DFT results

Within HSE06+SOC, an AlAs0.8125Sb0.1875/In0.3125Al0.0625Ga0.625As heterostructure, pseudomorphic on InP(001) is found to have an electron barrier from the first layer into the second of -0.544 eV, a hole barrier from the first layer into the second of -0.236 eV, a theoretical first layer's gap of 1.491 eV and a theoretical second layer's gap of 0.711 eV.

Within HSE, AlIrTa in I4mm, tetragonal is found to have an elastic constant C13 of 167.9 GPa, an elastic constant C33 of 300.0 GPa, an elastic constant C44 of 152.8 GPa, a Poisson's ratio (Hill average) of 0.269, a longitudinal speed of sound in a polycrystal of 5.191 km/s and a transverse speed of sound in a polycrystal of 2.920 km/s.

C12H8IN3 in P-1, triclinic was studied in r2SCAN+rVV10, where its elastic constant (C44) equals 3.3 GPa, its elastic constant (C55) equals 4.1 GPa, its elastic constant (C66) equals 5.6 GPa, its elastic constant (C14) equals 0.5 GPa, its elastic constant (C15) equals 1.8 GPa and its elastic constant (C16) equals 0.2 GPa.

AgBaF6Ni in C2, monoclinic was studied in r2SCAN+U, where its bulk modulus equals 58 GPa.

Within r²SCAN, Al2CrNi in P4/mmm, tetragonal is found to have a quadrupole coupling size (Ni) of 10.9 MHz, a highest NQR line (Ni) of 5.44 MHz, a field gradient Vzz (Al) of 0.64 ×10²¹ V/m², a field gradient's asymmetry (Al) of 0.56, a quadrupole coupling size (Al) of 2.26 MHz and a highest NQR line (Al) of 0.642 MHz.

Within r²SCAN, Hf2ZrNiCu2Ga3 in Amm2 is found to have a states at the Fermi level of 0.34 per eV per atom.

Ir2Si in P-62m was studied in r²SCAN, where its formation energy equals -0.34 eV per atom.

Within r2SCAN+SOC, Cs2Sr(TeO3)2 in R-3m is found to have a valence spin splitting of 0.00 meV, a valence spin splitting coefficient α of 0.00 eV Å, a conduction spin splitting of 0.00 meV and a conduction spin splitting coefficient α of 0.00 eV Å.

NiGeAs in Pmn21 was studied in r²SCAN, where its elastic constant (C44) equals 112 GPa, its elastic constant (C55) equals 41.9 GPa and its elastic constant (C66) equals 110 GPa.

Within r²SCAN, As4Ca2PdPt3 in P-4m2, tetragonal is found to have a volume of 19.2 Å³ per atom.

O12Y4Zr3 in P1, triclinic was studied in r²SCAN, where its mean phonon frequency (Y) equals 196 cm-1, its mean phonon frequency (Zr) equals 218 cm-1 and its mean phonon frequency (O) equals 422 cm-1.

Hole transport in AlInO4Zn in Cmcm, orthorhombic was studied in r2SCAN+SOC, where its Seebeck coefficient at 600 K (doping 1e+18 per cm³) equals 722 μV/K, its Seebeck coefficient at 600 K (doping 1e+19 per cm³) equals 524 μV/K, its Seebeck coefficient at 600 K (doping 1e+20 per cm³) equals 328 μV/K and its Seebeck coefficient at 600 K (doping 1e+21 per cm³) equals 154 μV/K.

Within r2SCAN with HSE06 band edges, Si on Al's site in BaAlNbO5 in C2/c (remark: further charges may be stable) is found to have a zero phonon line (hole capture at charge 0) of 3.86 eV, a relaxation energy (hole capture at charge 0) of 0.72 eV, a mean phonon energy (hole capture at charge 0) of 91 meV, a lower bound on the Huang Rhys factor (hole capture at charge 0) of 7.9, a classical barrier to nonradiative capture (hole capture at charge 0) of 3.39 eV and an emission peak if radiative (hole capture at charge 0) of 3.13 eV.

Within r2SCAN+rVV10, a C2/m Al2O3(100)/P-4m2 HgCdTe2(001) [zincblende (100)] junction is found to have a work of separation of 0.27 J/m², a shortest distance across of 3.02 Å and an interface dipole of -0.17 eV.

Within r²SCAN, ordered Mg0.75Zn0.25Pd in I4/mmm, tetragonal is found to have a states at the Fermi level of 0.31 per eV per atom.

Ag2Co3La8 in P2/m, monoclinic was studied in r²SCAN, where its plasma frequency equals 1.94 eV, its rms Fermi velocity equals 2.22 ×10⁵ m/s, its resistivity times mean free path equals 31.4 ×10⁻¹⁶ Ω m², its lowest plasma frequency equals 1.61 eV, its highest plasma frequency equals 2.35 eV and its resistivity times mean free path along best axis equals 22.3 ×10⁻¹⁶ Ω m².

sodium hydroselenide (NaHSe) in P2_1/m, monoclinic was studied in optB86b-vdW, where its electron effective mass equals 0.27 electron masses.

Within LDA, ordered ScIr2Sn0.5Ge0.5 in P4/nmm, tetragonal (2:2 superlattice) (remark: doubtful: the k-mesh, or the interpolation on it, may be too coarse) is found to have a density of states within about 0.4 eV of the Fermi level of 0.201 states/eV per atom.

O4PbZn2 in Imma, orthorhombic was studied in HSE, where its lattice thermal conductivity in its best direction at 300 K by the Boltzmann equation in HSE06 equals 8.92 W/(m K).

Within r2SCAN+rVV10, the (100) facet of C2H12N6O6S2Zn in Fdd2, orthorhombic (terminated by H over N (out of NO), 2 H (out of H3N), CNS (out of CNSO), O (out of CNSO), O, H, HN (out of H3N), O (out of NO), H, ZnH2 and NO) is found to have a surface energy of 0.32 J/m².

Within r2SCAN+rVV10, recoil-free γ-ray resonance absorption by antimony-121 in anti-K2NiF4-type Ba4OSb2 is found to have an isomer shift against InSb (Sb) of 1.29 mm/s, a quadrupole coupling (Sb) of 2.15 mm/s, a field gradient Vzz (Sb) of -4.91 ×10²¹ V/m² and a field gradient's asymmetry (Sb) of 0.00.

Within r2SCAN+U+rVV10, the (001) facet of vanadium dioxide fluoride (VO2F) in P2_1/c, monoclinic is found to have a surface energy of 0.28 J/m².

YMnIrSi2 in I-4m2 was studied in r²SCAN, where its elastic constant (C11) equals 255 GPa, its elastic constant (C12) equals 93.1 GPa, its elastic constant (C13) equals 95.6 GPa, its elastic constant (C33) equals 261 GPa, its elastic constant (C44) equals 101 GPa and its elastic constant (C66) equals 95.9 GPa.

Within r²SCAN, AuNScZr2 in P4/mmm, tetragonal is found to have a states at the Fermi level of 0.31 per eV per atom.

Within r²SCAN, Ba3YBi2O9 in P-3m1 is found to have a states at Fermi level with spin-orbit coupling of 0.13 per eV per atom.

Bi2ClInS4 in C2/m, monoclinic was studied in r2SCAN+rVV10, where its energy above hull equals 0.0 meV/atom, its cohesive energy equals 3.39 eV/atom, its density equals 6.23 g/cm³ and its formation energy with spin-orbit coupling equals -0.636 eV/atom.

Within r²SCAN, MnAu3 in I4/mmm is found to have a largest spin moment within a sphere of 4.34 μB.

AsITe in P3m1, trigonal was studied in vdW-DF, where its lowest optical phonon at the zone centre (negative if imaginary) equals 59.75 cm⁻¹.

Within GGA-PBEsol, the (103) facet of LaN2Ti in P4/nmm, tetragonal (remark: perhaps lowered by a distortion) is found to have a surface energy of 1.26 J/m².

Within r²SCAN, ordered Hg0.5Zn0.5S in Pmc2_1, orthorhombic is found to have a refractive indices for light polarised (along a) of 2.590, a refractive indices for light polarised (along b) of 2.623 and a refractive indices for light polarised (along c) of 2.642.

Within a dielectric-dependent hybrid+SOC, KNbO3/KNb0.5Sb0.5O3 on KNb0.5Sb0.5O3(001) (remark: this method failed a lab check: barrier for electrons) is found to have an electron barrier from the first layer into the second of 1.174 eV.

I4InLiO12 in P-1, triclinic was studied in r2SCAN+rVV10 shifted to the HSE06 gap, where its refractive index at 589 nm (at 33° from a) equals 1.97, its refractive index at 589 nm (at 34° from c) equals 2.05 and its refractive index at 589 nm (at 3° from b) equals 2.17.